When monoclinic K2(SH)(SeH) in #6 is calculated with DFT-r2SCAN, the nearest neighbours (H–S) is 1.35 Å, the nearest neighbours (H–Se) is 1.47 Å and the nearest neighbours (K–S) is 3.29 Å.

We ran DFT-r2SCAN on KCuMnS2 in Cmme and found that its nearest neighbours (Cu–S) is 2.15 Å, its nearest neighbours (Mn–S) is 2.41 Å and its nearest neighbours (K–S) is 3.28 Å.

We ran DFT-r2SCAN on Na4InNp3N8 in C2/m and found that its nearest neighbours (Np–N) is 2.00 Å, its nearest neighbours (In–N) is 2.20 Å and its nearest neighbours (Na–N) is 2.48 Å.

We ran r2SCAN+rVV10 on monoclinic YAuTe2 in #9 and found that its nearest neighbours (Au–Te) is 2.68 Å and its nearest neighbours (Y–Au) is 3.03 Å.

When Li3CuO3 in P42/mnm is calculated with DFT-r2SCAN, the nearest neighbours (Cu–O) is 1.81 Å and the nearest neighbours (Li–O) is 1.89 Å.

When trigonal Ti6Pb2O in #164 is calculated with DFT-r2SCAN, the nearest neighbours (Ti–O) is 2.10 Å and the nearest neighbours (Ti–Pb) is 2.98 Å.

When monoclinic Sr3Ag7Sb4 in #12 is calculated with DFT-r2SCAN, the nearest neighbours (Ag–Sb) is 2.79 Å, the nearest neighbours (Ag–Ag) is 2.89 Å and the nearest neighbours (Sr–Ag) is 3.31 Å.

We ran r2SCAN+rVV10 on tetragonal Na2HgSiS4 in #82 and found that its nearest neighbours (Si–S) is 2.13 Å, its nearest neighbours (Hg–S) is 2.55 Å and its nearest neighbours (Na–S) is 2.67 Å.

When triclinic GaTeSe2 in #1 is calculated with r2SCAN+rVV10, the nearest neighbours (Ga–Se) is 2.32 Å and the nearest neighbours (Te–Se) is 2.58 Å.

When orthorhombic K3AsSe4 in #62 is calculated with r2SCAN+rVV10, the nearest neighbours (As–Se) is 2.32 Å and the nearest neighbours (K–Se) is 3.21 Å.

When monoclinic K2TlCaCl6 in #14 is calculated with r2SCAN+rVV10, the nearest neighbours (Ca–Cl) is 2.71 Å, the nearest neighbours (Tl–Cl) is 2.80 Å and the nearest neighbours (K–Cl) is 3.08 Å.

When cubic MgRhIrIn in #216 is calculated with DFT-r2SCAN, the nearest neighbours (Mg–Ir) is 2.73 Å, the nearest neighbours (Mg–Rh) is 2.73 Å and the nearest neighbours (Rh–In) is 2.73 Å.